{"compound": "tetragonal MgO (magnesium oxide)", "space_group": "P4_2/mnm", "method": "DFT-PBEsol", "unit-cell volume (Z = 4) [Å³]": 99.38, "volume per atom [Å³]": 12.42}
{"compound": "monoclinic AgNCO", "space_group": "P2_1/m", "method": "rev-vdW-DF2", "remark": "doubtful", "unit-cell volume (Z = 2) [Å³]": 123.3, "volume per atom [Å³]": 15.41}
{"compound": "monoclinic CsO2Cl", "space_group": "C2/c", "method": "DFT-HSE06", "unit-cell volume [Å³]": 467.5, "number of formula units Z": 4, "volume per atom [Å³]": 29.22}
{"compound": "monoclinic In6TeSSe4", "space_group": "Cm", "method": "PET-OMat-S+D3(BJ) (machine-learned potential)", "unit-cell volume (24 atoms) [Å³]": 631.7}